According to r2SCAN meta-GGA, MgZr3 [I4/mmm] has a volume of 22.5 Å³/atom.
According to r2SCAN+rVV10, the (100) surface of CaCdSn2As4 [I-4] has a surface ionization energy of 4.87 eV.
According to HSE06 hybrid DFT, In-site Ge in In0.4O0.6 glass (remark: this method failed its lab check; a learned potential made the glass; only 2 of 6 sites gave a value) has a standard deviation over sites of the transition level above valence band (+1/-1) of 0.41 eV.
At the r2SCAN+U level, VAsO2 [C2/m] shows a resistivity times mean free path along worst axis of 146 ×10⁻¹⁶ Ω m².
According to r2SCAN meta-GGA, Ni14AlSb [P4/mmm] has a resistivity times mean free path along worst axis of 12.3 ×10⁻¹⁶ Ω m² and a spin polarisation of current of 36 %.
At the r2SCAN+D3(BJ) level, Hf3TiS2Se6 [C2/m] shows a formation energy of -1.57 eV/atom.
According to r2SCAN meta-GGA, La(CN2)Cl [P2_1/m] has a rms displacement along one axis at 298 K (La) of 0.081 Å, a rms displacement along one axis at 298 K (C) of 0.085 Å, a rms displacement along one axis at 298 K (N) of 0.095 Å and a rms displacement along one axis at 298 K (Cl) of 0.101 Å.
According to r2SCAN+rVV10, FrSnSe3 [P-1] has a mean Bader charge (Fr) of 0.82 e, a mean Bader charge (Sn) of 1.32 e and a mean Bader charge (Se) of -0.71 e.